Computed values

La₃Pt₂Si₄ (lanthanum platinum silicide) (C2/m, no. 12); r2SCAN; reflectance (λ = 450 nm) 42 %; reflectance (λ = 550 nm) 39 %; reflectance (λ = 633 nm) 44 %; reflectance (λ = 650 nm) 45 %
CaCu₂Ge₂ (calcium copper germanide) (I4/mmm, no. 139); r2SCAN; ΔH_f -0.41 eV/atom
BaPtAgSb₂ (barium platinum silver antimonide) (P4/nmm, no. 129); r2SCAN+rVV10; wavelength at the reflectance minimum 590 nm; R_min at the reflectivity dip 32 %
Au-Cu compound Au₅Cu₄ (I4/mmm, no. 139); PBEsol; lowest zone-center optical phonon frequency (negative if imaginary) 52.81 cm⁻¹
TiSb₂ (titanium antimonide) (I4/mcm, no. 140); r2SCAN; ρλ along the worst axis 83.1 ×10⁻¹⁶ Ω m²
Rb2Zn(N3)4 (Pca21); r2SCAN; convex hull distance ΔE_hull 173 meV atom⁻¹; atomisation energy per atom 3.96 eV/atom; density 2.70 g/cm³
trigonal Te (P3121), interstitial H, in the growth that favours it most; r2SCAN+rVV10 with HSE06 band edges (remark: further charges may be stable); formation energy (charge +1, Fermi level at VBM) 1.33 eV; formation energy (charge 0, Fermi level at VBM) 1.80 eV; formation energy (charge -1, Fermi level at VBM) 2.27 eV
Si, substitutional gold atom complexed with an iron interstitial (Au(Si)–Feᵢ); HSE06 (remark: another spin is within 0.1 eV); total magnetic moment in charge state 0 3 μ_B; total magnetic moment in charge state -1 4 μ_B
Nb-W compound Nb₃W₁₃ (Amm2, no. 38); r2SCAN; lightness in the CIE L*a*b* color space 79; CIE a* 1; b* 3; CIE 1976 a,b chroma 3
Zr₄SnC₂Bi (P-6m2, no. 187); r2SCAN (remark: metallic, and in good metals electrons carry most of the heat); K/G 1.78; longitudinal wave speed c_L 5.30 km/s; speed of sound (transverse waves) 3.00 km/s; average elastic wave velocity v_m 3.34 km/s; θ_D 376 K; minimum lattice thermal conductivity 0.90 W m-1 K-1
Sc-Rh-Zn compound Sc₂RhZn₁₆ (R3m, no. 160); r2SCAN; real part of the dielectric constant at a wavelength of 633 nm -2.2; imaginary relative permittivity (2nk) at 633 nm 21
Pnma NiSi (001)/P6₃/mmc Ti₂GaC (0001) stack; r2SCAN+rVV10; interfacial work of separation 4.35 J/m²; shortest interfacial contact distance 2.38 Å; contact potential difference Φ(NiSi) − Φ(Ti₂GaC) -0.14 eV
GaBiSeO₆ (P312, no. 149), fixed BiGaTeO₆ cell; r2SCAN; K_0 116 GPa
Sc₃Ga₂Ge₃ (scandium gallium germanide) (Cmcm, no. 63), (001) slab; r2SCAN; surface formation energy 0.82 J/m²
Rh-Pt-Ag-Al compound RhPtAgAl (F-43m, no. 216), under 15 GPa; LDA; average volume per atom 13.7 Å³/atom
Ac₂OC₂N₄ (C2/c, no. 15); r2SCAN; V_zz(Ac) -28.4 ×10²¹ V/m²; η of the EFG at Ac 0.64; V_zz(C) -4.06 ×10²¹ V/m²; η of the EFG at C 0.06; V_zz(O) -0.68 ×10²¹ V/m²; η of the EFG at O 0.68
Cs₃RbHg₂Cl₈ (cesium rubidium mercury chloride) (P-3m1, no. 164); r2SCAN+rVV10; m_e* in the ab plane 0.64 m0; m_e* along c 0.68 m0
Ba₂ZnB₂O₆ (R-3m, no. 166); r2SCAN; mean atoms-in-molecules (AIM) charge on Ba 1.60 e; mean atoms-in-molecules (AIM) charge on Zn 1.43 e; mean atoms-in-molecules (AIM) charge on B 2.38 e; mean atoms-in-molecules (AIM) charge on O -1.57 e
UBa₂Na₂O₂S₄ (P-1, no. 2), barium vacancy defect (VBa); HSE06; transition level (+4/+2) above E_v 0.11 eV; transition level (+4/+2) below E_c 2.45 eV; transition level (0/-2) above E_v 1.29 eV; transition level (0/-2) below E_c 1.27 eV
Zr2CoSi (Pmc21), neutral Si vacancy, 32-atom cell, from the pure elements; r2SCAN; E_form 3.22 eV
TiCr₂S₆ (titanium chromium sulfide) (C2/m, no. 12), ε_[010] = +0.75%, uniaxial; r2SCAN+rVV10; average volume per atom 17.9 Å³/atom
Cs2Cu2AuBr6 (C2/m); r2SCAN+rVV10; Cu 3d contribution to N(E_F) in states per eV per Cu atom 0.25; Au 5d contribution to N(E_F) in states per eV per Au atom 0.49; Br 4p contribution to N(E_F) in states per eV per Br atom 0.18
Ta₂Cu₃Ge (tantalum copper germanide) (P6₃/mmc, no. 194); r2SCAN; average volume per atom 13.8 Å³/atom
SnNb₂S₄ (tin niobium sulfide) (R-3m, no. 166); r2SCAN+rVV10; K_0 60 GPa